Calculated properties

formula & symmetry & system & functional & result \\
\hline
ordered W$_{0.5}$Mo$_{0.5}$IrRu$_{2}$ & #38 & - & r²SCAN & near-Fermi-level density of states (DOS, window half-width ≈ 0.2 eV) 0.618 states/eV per atom; G$_{VRH}$ 205.7 GPa; VRH-averaged elastic modulus E 514.9 GPa; isotropic Poisson ratio (VRH) 0.252; longitudinal wave speed c$_{L}$ in a polycrystal 6.281 km s⁻¹; polycrystalline transverse sound velocity 3.618 km s⁻¹ \\
Mn$_{3}$N$_{2}$ & - & (101) surface slab, ca. 11 Å thick, outermost manganese exchanged for cadmium & HSE06 & near-Fermi-level density of states (DOS, window half-width ≈ 0.2 eV) 0.251 states/eV per atom; spin polarisation near the Fermi level -6.36 %; largest atomic spin magnetic moment 3.300 μB \\
YB$_{2}$ & #139 & - & OFR2 & near-Fermi-level density of states (DOS, window half-width ≈ 0.2 eV) 0.577 states/eV per atom; ⟨v$_{F}$⟩ 5.205 10⁵ m/s \\
SnGe$_{2}$STe$_{2}$ & #164 & under 3 GPa & HSE06 & near-Fermi-level density of states (DOS, window half-width ≈ 0.2 eV) 0.021 states/eV per atom \\